Computed values

Compound	Space group	Method	Result
tetragonal SnHg2Se4	I-42m	r2SCAN+rVV10	m_e* (∥ ab) 0.086 mₑ; m_e*[001] 0.18 mₑ
triclinic BaN2H6Se2	P-1	r2SCAN+rVV10	electron effective mass at 11° from c* 0.53 mₑ; m_e* at 12° from b 0.78 mₑ; m_e* at 11° from a 0.90 mₑ
trigonal TcAgKBr6	P-31c	r2SCAN+rVV10	m_e* (∥ ab) 4.8 mₑ; m_e*[001] 22 mₑ
monoclinic PdPBr3	C2/m	r2SCAN+rVV10	effective mass of electrons along the crystallographic b axis 1.7 mₑ; electron effective mass at 10° from c* 1.9 mₑ; m_e* at 10° from a 14 mₑ
monoclinic MnCl2·2H2O	C2/m	r2SCAN+U+rVV10	electron effective mass at 19° from c* 0.39 mₑ; effective mass of electrons along the crystallographic b axis 0.44 mₑ; m_e* at 19° from a 0.49 mₑ
triclinic C13H10BrClN2PdS	P-1	r2SCAN+rVV10	electron mass 27° off the [10−1] direction 9.4 mₑ; electron mass 11° off the [1−11] direction 30 mₑ
trigonal Re2MgSr3N6	P-3m1	r²SCAN	m_e* (∥ ab) 0.94 mₑ; m_e*[001] 0.88 mₑ
monoclinic Zn2AgNaBr6	C2/c	r2SCAN+rVV10	electron effective mass at 6° from the normal to the bc plane 0.29 mₑ; electron effective mass perpendicular to that direction 0.33 mₑ
monoclinic C14H10N2O	P21	r2SCAN+rVV10	electron effective mass at 7° from the normal to the bc plane 2.4 mₑ; m_e* at 7° from c 7.8 mₑ; effective mass of electrons along the crystallographic b axis 13 mₑ
triclinic C12H32Er2O22	P-1	r2SCAN+rVV10	electron mass 21° off the [101] direction 3.2 mₑ; electron mass 7° off the [10−1] direction 5.3 mₑ; electron effective mass at 5° from the normal to the ac plane 11 mₑ
tetragonal RuLi6N4	P42/nmc	r²SCAN	m_e* (∥ ab) 3.5 mₑ; m_e*[001] 2.6 mₑ
CsCl2	I4/mmm	r2SCAN+rVV10	m_e* (∥ ab) 17 mₑ; m_e*[001] 1.2 mₑ
rhombohedral Ga2LiRbH8	R-3	r²SCAN	m_e* (∥ ab) 0.56 mₑ; m_e*[001] 0.98 mₑ
monoclinic CuTlAsBr6	C2	r2SCAN+rVV10	electron effective mass at 19° from the normal to the bc plane 4.0 mₑ; effective mass of electrons along the crystallographic b axis 4.5 mₑ; m_e* at 19° from c 7.5 mₑ
monoclinic YRbP4O12	P21/c	r²SCAN	electron effective mass at 13° from c* 0.54 mₑ; effective mass of electrons along the crystallographic b axis 0.56 mₑ; m_e* at 13° from a 0.58 mₑ
tetragonal ThRb2I5Br	I4mm	r2SCAN+rVV10	m_e* (∥ ab) 1.7 mₑ; m_e*[001] 9.4 mₑ
PuBr4	C2/c	r2SCAN+rVV10	m_e* at 20° from c 8.8 mₑ; effective mass of electrons along the crystallographic b axis 14 mₑ; electron mass 10° off the [10−1] direction 31 mₑ
orthorhombic SnSrO2	Pmmn	r2SCAN+rVV10	effective electron mass in the a direction 0.28 mₑ; effective mass of electrons along the crystallographic b axis 2.0 mₑ; m_e*[001] 8.0 mₑ
trigonal NiMgPbF6	P-31c	r2SCAN+U	m_e* (∥ ab) 7.7 mₑ; m_e*[001] 18 mₑ
KPtPaSe3	Cmcm	r2SCAN+rVV10	effective electron mass in the a direction 4.6 mₑ
C11H12N4O7S	P1	r2SCAN+rVV10	electron mass 3° off the [110] direction 6.5 mₑ; electron mass 22° off the [1−10] direction 10 mₑ
orthorhombic InCuLa2Se5	Pnma	r²SCAN	effective mass of electrons along the crystallographic b axis 0.27 mₑ; effective electron mass in the a direction 0.29 mₑ; m_e*[001] 1.1 mₑ
monoclinic WDyBa2O6	C2/m	r2SCAN+U	effective electron mass in the a direction 0.54 mₑ; effective mass of electrons along the crystallographic b axis 0.55 mₑ
trigonal IrAlScO6	P-31c	r²SCAN	m_e* (∥ ab) 8.0 mₑ; m_e*[001] 7.3 mₑ